Crystal  Space group  Method  Remark  Result
white tin (Sn)  -  HSE06  -  volume of the conventional unit cell (4 atoms) 109.1 Å³
Mo2Ru3Ag3  Amm2  r2SCAN+SOC  -  volume of the conventional unit cell (16 atoms) 246.7 Å³; volume per atom 15.42 Å³
Al4GaNAs4  I-4  r²SCAN  -  volume of the conventional unit cell 391.0 Å³; number of atoms in the cell 20
SrZn5  P6/mmm  PBE  -  volume of the conventional unit cell (6 atoms) 113.6 Å³
DyPt2Si2  I4/mmm  r²SCAN  -  volume of the conventional unit cell (10 atoms) 170.1 Å³
TaNbN2  Imm2  LDA  -  volume of the conventional unit cell 84.06 Å³; number of formula units Z 2
LaIrAl6  P4/mmm  LDA  -  volume of the conventional unit cell 149.9 Å³; number of atoms in the cell 8
RbSb2S4  P-1  PET-MAD-S 1.6+D3(BJ) (machine-learned potential)  doubtful: it relaxed to a cell whose proportions differ from the given one's by over 8%  volume of the conventional unit cell (14 atoms) 374.5 Å³; volume per atom 26.75 Å³
YSc4Al2InN8  Pm  PBE  -  volume of the conventional unit cell 183.2 Å³; number of formula units Z 1
ordered PbS0.5Te0.5  Pmm2  PBEsol  -  volume of the conventional unit cell 122.1 Å³; number of atoms in the cell 4
Mg3Pt12Cu  P4/mmm  r²SCAN  -  volume of the conventional unit cell 239.8 Å³; number of atoms in the cell 16; volume per atom 14.99 Å³
Rh3Pt4  Immm  r²SCAN  -  volume of the conventional unit cell (Z = 2) 205.4 Å³
CuCdFeSnO5  Pmn2_1  r2SCAN+U  -  volume of the conventional unit cell 229.3 Å³; number of atoms in the cell 18
YZrPt4  Amm2  r²SCAN  -  volume of the conventional unit cell 212.3 Å³; number of formula units Z 2
Cs6K3AlBi4  P6_3/mmc  r2SCAN+rVV10  -  volume of the conventional unit cell 1246 Å³; number of atoms in the cell 28
InNi8CuSn2  P3m1  MACE-MPA-0 (machine-learned potential)  -  volume of the conventional unit cell 157.8 Å³; number of atoms in the cell 12
Cs2NiP2  Cmcm  r²SCAN  -  volume of the conventional unit cell (Z = 4) 602.8 Å³
Pa2Fe2Ge2C  C2/m  r²SCAN  -  volume of the conventional unit cell 228.9 Å³; number of formula units Z 2
Sr4Bi2O  I4mm  r2SCAN+rVV10  -  volume of the conventional unit cell 438.1 Å³; number of atoms in the cell 14
Na2CaPuCl8  P2/m  r2SCAN+U  -  volume of the conventional unit cell (Z = 1) 340.0 Å³; volume per atom 28.33 Å³
RuPb2  P4_2/mnm  PET-OMAD-S (machine-learned potential)  -  volume of the conventional unit cell 153.6 Å³; number of formula units Z 2
rock-salt HfN  Fm-3m  PBE+SOC  -  volume of the conventional unit cell (8 atoms) 93.94 Å³
CsAuSe  P6_3/mmc  r2SCAN+rVV10  -  volume of the conventional unit cell 186.9 Å³; number of formula units Z 2
cubic Laves phase CePt2  -  B3LYP  -  volume of the conventional unit cell (24 atoms) 493.9 Å³; volume per atom 20.58 Å³
ZnCdAl4O8  F-43m  LDA  -  volume of the conventional unit cell (56 atoms) 548.4 Å³; volume per atom 9.793 Å³
MgTiCu2  P4/mmm  r²SCAN  -  volume of the conventional unit cell (Z = 1) 59.42 Å³
Hg2ZnSb2  P3m1  PET-MAD-S 1.6 (machine-learned potential)  -  volume of the conventional unit cell 131.3 Å³; number of formula units Z 1
cubic SrTiO3  -  PBE  -  volume of the conventional unit cell (5 atoms) 61.08 Å³
β1-K2ThF6  -  r²SCAN  -  volume of the conventional unit cell (9 atoms) 142.3 Å³
ZrSi2O6  P-31m  rigid-ion Morse (force field)  -  volume of the conventional unit cell 87.48 Å³; number of formula units Z 1
La3Mn4Si4  I-43m  r²SCAN  -  volume of the conventional unit cell (Z = 2) 452.5 Å³
fluorite-type SrCl2  Fm-3m  PET-OMAD-S+D3(BJ) (machine-learned potential)  -  volume of the conventional unit cell 318.0 Å³; number of formula units Z 4